Simulation summary

Formula & Space group & Case & Method & Result & experimental value \\
\hline
Au₂Th₂BaSi₄ & P-6m2 & - & PBE & mass per unit volume 8.75 g/cm3; energy relative to competing phases 7 meV per atom; E_coh per atom 5.03 eV per atom; electronic density of states at the Fermi level N(EF) 0.29 per eV per atom & - \\
SrNb₂O₆ (strontium metaniobate) & Pmm2 & element: Li & r2SCAN & average Li insertion potential 1.57 V & - \\
BSe (boron monoselenide) & P6₃/mmc & - & r2SCAN & E_f -0.20 eV per atom & - \\
beta-Sn & I41/amd & +1% biaxial strain in the (001) plane & r2SCAN & theoretical bandgap energy 0.00 eV & unstrained Sn (I41/amd): band gap = 0 eV (a metal, no gap) \\
Cd3(BO3)2 & Pnnm & - & r2SCAN & electron effective mass m* 0.38 m0 & - \\
Heusler YAu2In & Fm-3m & - & LDA & near-Fermi-level density of states (DOS, window half-width ≈ 0.2 eV) 0.399 states/eV per atom; mean Fermi velocity ⟨vF⟩ 8.443 10⁵ m/s & - \\
YPo & Fm-3m & - & r2SCAN & magnetic moment 0.00 μ_B/atom & - \\
CrF₂ (chromium difluoride) & P4₂/mnm & - & r2SCAN+rVV10 & E_f -2.66 eV per atom & CrF2 (P21/c): formation enthalpy = -778 kJ/mol (298 K) \\
CaC2-type barium dioxide & - & at 2.5 GPa & PBEsol & electron effective mass m* 0.55 m0 & - \\
PdNaH & P4/mmm & - & PBEsol & electrical resistivity anisotropy ratio (max/min) 1.26; phonon contribution to the resistivity at T = 300 K along the best-conducting axis 5.49 micro-ohm cm; line resistivity at 8 nm linewidth and 300 K (square cross-section) 32.4 micro-ohm cm & - \\
Sc₃CS₂ & P-3m1 & - & r2SCAN & phonon-limited resistivity at 300 K along the most conductive direction (r2SCAN) 21.92 micro-ohm cm; r2SCAN electrical resistivity anisotropy ratio (max/min) 1.13; ρph(77 K) from Ziman's formula with r2SCAN 2.08 micro-ohm cm; phonon-limited (1/ρ)(dρ/dT) at T = 300 K from r2SCAN 0.409 % per K; Drude relaxation time at 300 K (r2SCAN) 11.9 fs; intraband plasma energy at the r2SCAN level 4.24 eV & - \\
SnZrRu₂ & Fm-3m & - & r2SCAN & mass per unit volume 10.28 g/cm3; E_coh per atom 6.04 eV per atom; electronic density of states at the Fermi level N(EF) 0.02 per eV per atom & - \\